DFT results

According to evGW@r2SCAN, GeSi4 (I-4m2) (at 0.5 GPa) has a calculated smallest direct gap of 1.139 eV.
According to HSE06+D3, C₁₈H₁₂Br₄ (P1̄, no. 2) ((001)-plane biaxial strain: +2.4%) has a volume of 13.7 Å³ per atom.
According to r2SCAN+rVV10 and r2SCAN, Se₂F (P1, no. 1) has a strongest infrared line of 409 cm-1, a strongest infrared line's intensity of 435 km/mol, a total infrared intensity of 744 km/mol and a highest polar longitudinal frequency of 491 cm-1.
According to r2SCAN+rVV10, a randomly substituted solid solution of Ge(Se₁₋ₓSₓ)₂ (x = 0.25) (I4̄2d, no. 122) has a mixing energy of 4.1 meV/atom, an interaction parameter of 0.033 eV per shared site, a density of 4.39 g/cm³ and a volume above Vegard's law of 0.4 %.
According to r2SCAN, the (1 0 1̄) facet of YSc₃O₆ (P2₁/m, no. 11) has a surface energy of 1.49 J/m².
According to r2SCAN+rVV10, Ce₂USe₄ (I4̄2d, no. 122) has a states at the Fermi level per eV per atom of its element (Ce 5d) of 0.48, a states at the Fermi level per eV per atom of its element (Ce 4f) of 0.97, a states at the Fermi level per eV per atom of its element (U 6d) of 0.58, a states at the Fermi level per eV per atom of its element (U 5f) of 0.87 and a states at the Fermi level per eV per atom of its element (Se 4p) of 0.051.
According to r2SCAN, ScSbO₄ (P2₁/c, no. 14) (T = 600 K) has a lattice thermal conductivity within one 100 nm grain (a) of 6.6 W/(m K), a lattice thermal conductivity within one 100 nm grain (b) of 6.6 W/(m K) and a lattice thermal conductivity within one 100 nm grain (c) of 7.6 W/(m K).
At the r2SCAN level, Y₂Ir (Pnma, no. 62) shows a reflectance (450 nm) of 45 %, a reflectance (550 nm) of 46 %, a reflectance (633 nm) of 50 % and a reflectance (650 nm) of 51 %.